Simulation summary

crystal	space group	method	remark	result
ordered Cd₀.₅Zn₀.₅Se₀.₂₅Te₀.₇₅	Pmm2	PBE	-	unit cell volume 249.1 Å³; number of atoms in the cell 8
CsRbOsO₄	I4̄	PBEsol	-	unit cell volume (Z = 2) 368.4 Å³; volume per atom 26.32 Å³
La₁₂SnSi₆	Im3̄	r2SCAN	-	unit cell volume 1167 Å³; number of atoms in the cell 38
Sr₂TeCl₂	P3̄m1	rev-vdW-DF2	-	unit cell volume 158.1 Å³; number of atoms in the cell 5
MgZnO₂	R3m	PBEsol	-	unit cell volume (hexagonal axes) 142.0 Å³; number of formula units Z 3
Ta₂W₂Re	I4mm	HSE06	-	unit cell volume (10 atoms) 163.2 Å³
bismuth ferrite (BiFeO₃)	R3c	PBEsol	not the ground state	unit cell volume (hexagonal axes, 30 atoms) 345.5 Å³
Zn₆S₂Se₃Te	P3m1	PET-OMat-S (machine-learned potential)	-	unit cell volume (12 atoms) 281.0 Å³
BaPd₂Zn₃	Cmcm	r²SCAN+rVV10	-	unit cell volume (Z = 4) 470.2 Å³
Ti₅Ga	P2/m	PBEsol	doubtful: it relaxed to a cell whose proportions differ from the given one's by over 8%	unit cell volume (6 atoms) 95.82 Å³; volume per atom 15.97 Å³
Li₁₃Mn₄(PO₄)₃P₄	I4̄2m	HSE06	-	unit cell volume 878.4 Å³; number of formula units Z 2
TiMn₅O₈	C2/m	PBE+U	-	unit cell volume (56 atoms) 670.3 Å³; volume per atom 11.97 Å³
NbAsP	P4/nmm	PET-OMat-S (machine-learned potential)	-	unit cell volume (6 atoms) 97.58 Å³
Ru₂B₃	P6₃/mmc	PET-MAD-S 1.6 (machine-learned potential)	-	unit cell volume 93.86 Å³; number of atoms in the cell 10; volume per atom 9.386 Å³
Y₂LaCu	P4mm	r2SCAN	-	unit cell volume (4 atoms) 114.9 Å³
selenium (Se)	P3₂21	r²SCAN+rVV10	-	unit cell volume (9 atoms) 254.1 Å³